Calculated properties

Compound, Symmetry, Method, Result
tetragonal FeCuCa2O3S, P4/nmm, r²SCAN and PBEsol+U, "ν of the strongest IR band 307 1/cm; intensity of the strongest IR band 1645 km/mol; total integrated IR intensity 6237 km/mol; ωLO,max 731 1/cm"
monoclinic ordered Ba2.5Sr0.5Ga2, C2/m, r²SCAN, Sr magnetic moment 0.04 Bohr magnetons